Computed values

YSbS3 [#11] by r2SCAN+rVV10 -> upper limit of the phonon spectrum 344 cm⁻¹, mean phonon frequency 184 cm⁻¹, first-moment Debye temperature 354 K, width of the largest phonon bandgap 0 cm⁻¹, zero-point energy 34.3 meV/atom, cV(298 K) 0.377 J g⁻¹ K⁻¹
SrNiGe2 [Cmcm] by r2SCAN -> electronic density of states near the Fermi level (within about 0.2 eV) 0.492 states/eV per atom
Rb2CuP [#63] by r2SCAN+rVV10 -> average atomic basin volume of rubidium from Bader analysis 27.9 Å^3, average atomic basin volume of copper from Bader analysis 22.7 Å^3, average atomic basin volume of phosphorus from Bader analysis 35.1 Å^3
YP7 [#14] by HSE06 + spin-orbit coupling -> undoped Seebeck coefficient at 600 K in the density-of-states scattering model -244 uV/K, undoped Seebeck coefficient at 900 K in the density-of-states scattering model -261 uV/K
Mo2PtCu [#25] by PET-OMat-S (machine-learned potential) -> formation energy from the elements -0.05 eV/atom
SrAl2O4 [#178] by r2SCAN -> average atomic basin volume of strontium from Bader analysis 17.9 Å^3, average atomic basin volume of aluminum from Bader analysis 3.5 Å^3, average atomic basin volume of oxygen from Bader analysis 17.7 Å^3
C14H9ClN2O2S [P-1] by r2SCAN+rVV10 -> distance to the convex hull 365 meV/atom, atomization energy per atom 5.16 eV/atom, crystallographic density Dx 1.67 g/cm3
La3Y2Se6 [C2/m], Te substituting for Se (next to 3 Y), 1 in 18 by SG4 (remark: doubtful: it includes the strain energy of another functional's geometry) -> substitution energy E_sub 0.80 eV
Ba3SrTa2O9(01-12) [#164], top layer half a plane of O, then Ta by r2SCAN -> surface formation energy 0.74 J/m2
film of YSb on AlGaSb2(110) by r2SCAN with HSE06 band edges (remark: this method failed a lab check: a barrier's change between two contacts on one III–V crystal; this method failed a lab check: a barrier's change between two nitrides or other such compounds on Si or Ge) -> electron barrier height 0.611 eV, hole barrier height 0.237 eV
BaCaGe [#129] by r2SCAN -> distance to the convex hull 0.0 meV/atom, atomization energy per atom 3.39 eV/atom, crystallographic density Dx 4.06 g/cm3
WSi3C4 [#38] by r2SCAN -> lowest zone-center optical phonon frequency (negative if imaginary) 144.0 cm⁻¹
TeSe4I [#12] by vdW-DF-cx -> formation energy from the elements 0.11 eV/atom
BaYIn2 [#123] by r2SCAN -> shear modulus G 18.3 GPa, E-modulus 47.4 GPa, Poisson ratio 0.30, crystallographic density Dx 5.91 g/cm3, hydrostatic bulk modulus 39.3 GPa, universal anisotropy index (5G_V/GR + KV/KR − 6) 5.1
Hf3ZnN [#12] by r2SCAN -> magnitude of the N quadrupole coupling constant 0.386 MHz, highest ν_NQR(N) 0.382 MHz
YPtGa2 [#63] by r2SCAN -> real part of the dielectric function at 633 nm 0.47, absorptive part ε2 of the complex permittivity for 633 nm light 23